Simulation summary

Y3MgN in Pmmm by DFT-r2SCAN → bulk modulus 61 GPa
TiIr3 in P6_3/mmc by DFT-PBEsol → bulk modulus 320 GPa
Al2WSiON4 in P3m1 by DFT-r2SCAN → bulk modulus 120 GPa
FrKTiCl6 in F-43m by PET-MAD-S 1.6 (machine-learned potential) → bulk modulus 17 GPa
TaW2 in Fd-3m by DFT-r2SCAN → bulk modulus 270 GPa
AgCuHgSiSe4 in I-4 by DFT-r2SCAN → bulk modulus 60 GPa
Rb2Mg(H2P2O7)2·2H2O in P-1 by DFT-r2SCAN → bulk modulus 24 GPa
Ca2GeN in Cmcm by DFT-r2SCAN → bulk modulus 60 GPa
Ba8SrCa7Mo8F56 in P1 by r²SCAN+U → bulk modulus 49 GPa
Sc2SiP in Cmcm by DFT-r2SCAN → bulk modulus 100 GPa
Sr3CaIr2O9 in P2_1/c by DFT-r2SCAN → bulk modulus 146 GPa
Ca2Ni3CuAs4 in P-4m2 by DFT-r2SCAN → bulk modulus 104 GPa